DFT results

When InPd$_{2}$Ca (Fm$\bar{3}$m) is calculated with r²SCAN, the shear modulus μ is 24.7 GPa, the elastic modulus is 68.1 GPa, the transverse contraction ratio is 0.38, the calculated density is 8.03 g/cm^3, the bulk modulus −V(∂P/∂V) is 92.3 GPa and the Ranganathan–Ostoja-Starzewski anisotropy index is 0.71.
We ran r²SCAN on Zn$_{15}$Ag$_{2}$Sr$_{2}$ (R$\bar{3}$m) and found that its shear modulus μ is 39.3 GPa, its elastic modulus is 100 GPa, its transverse contraction ratio is 0.27, its calculated density is 7.11 g/cm^3, its bulk modulus −V(∂P/∂V) is 73.5 GPa and its Ranganathan–Ostoja-Starzewski anisotropy index is 0.12.
We ran r²SCAN on Pt$_{3}$PdLaB (P6/mmm) and found that its shear modulus μ is 68 GPa and its elastic modulus is 181 GPa.
When C$_{4}$N$_{6}$ (Cmce) is calculated with r²SCAN, the shear modulus μ is 4 GPa and the elastic modulus is 9 GPa.
When Ga$_{4}$ZnCu$_{11}$ (Cm) is calculated with r²SCAN, the shear modulus μ is 51 GPa and the elastic modulus is 136 GPa.
We ran r²SCAN on ZrScC (Pmmn) and found that its shear modulus μ is 73 GPa and its elastic modulus is 180 GPa.
We ran r²SCAN on MoVGe$_{4}$ (C2/m) and found that its shear modulus μ is 130 GPa, its elastic modulus is 302 GPa, its transverse contraction ratio is 0.16, its calculated density is 8.17 g/cm^3, its bulk modulus −V(∂P/∂V) is 149 GPa and its Ranganathan–Ostoja-Starzewski anisotropy index is 0.43.
When In$_{3}$Zr$_{2}$Sc$_{3}$ (Immm) is calculated with r²SCAN, the shear modulus μ is 44.2 GPa, the elastic modulus is 112 GPa, the transverse contraction ratio is 0.26, the calculated density is 6.09 g/cm^3, the bulk modulus −V(∂P/∂V) is 78.7 GPa and the Ranganathan–Ostoja-Starzewski anisotropy index is 0.68.
When Ag$_{3}$PdSc$_{4}$ (P4/mmm) is calculated with r²SCAN, the shear modulus μ is 34.2 GPa, the elastic modulus is 91.7 GPa, the transverse contraction ratio is 0.34, the calculated density is 6.53 g/cm^3, the bulk modulus −V(∂P/∂V) is 95.6 GPa and the Ranganathan–Ostoja-Starzewski anisotropy index is 0.40.
We ran r²SCAN on TiCu7Al5 (Imm2) and found that its shear modulus μ is 81.0 GPa, its elastic modulus is 204 GPa, its transverse contraction ratio is 0.26, its calculated density is 6.05 g/cm^3, its bulk modulus −V(∂P/∂V) is 140 GPa and its Ranganathan–Ostoja-Starzewski anisotropy index is 0.17.
We ran r²SCAN+rVV10 on Y$_{3}$Sb$_{2}$As (I4/mmm) and found that its shear modulus μ is 45.2 GPa, its elastic modulus is 111 GPa, its transverse contraction ratio is 0.23, its calculated density is 5.81 g/cm^3, its bulk modulus −V(∂P/∂V) is 69.8 GPa and its Ranganathan–Ostoja-Starzewski anisotropy index is 0.91.
We ran r²SCAN on AlSnF7 (P3121) and found that its shear modulus μ is 31 GPa and its elastic modulus is 73 GPa.
When Fe2P2O7 (P21/c) is calculated with r²SCAN+U, the shear modulus μ is 53.2 GPa, the elastic modulus is 136 GPa, the transverse contraction ratio is 0.28, the calculated density is 3.89 g/cm^3, the bulk modulus −V(∂P/∂V) is 94.1 GPa and the Ranganathan–Ostoja-Starzewski anisotropy index is 1.0.
When CrMg$_{2}$O$_{4}$ (Pbcm) is calculated with r²SCAN, the shear modulus μ is 76 GPa and the elastic modulus is 194 GPa.
When Cs$_{2}$B$_{12}$H$_{12}$ (Fm$\bar{3}$) is calculated with r²SCAN, the shear modulus μ is 5 GPa and the elastic modulus is 13 GPa.
Measurements on Zn2MnSiO6H2 (P21/c) find a density of 4.06 g/cm³ (hodgkinsonite, monoclinic). When hodgkinsonite (Zn$_{2}$MnSiO$_{6}$H$_{2}$) is calculated with r²SCAN+U, the shear modulus μ is 37.2 GPa, the elastic modulus is 97.5 GPa, the transverse contraction ratio is 0.31, the calculated density is 4.09 g/cm^3, the bulk modulus −V(∂P/∂V) is 80.8 GPa and the Ranganathan–Ostoja-Starzewski anisotropy index is 0.39.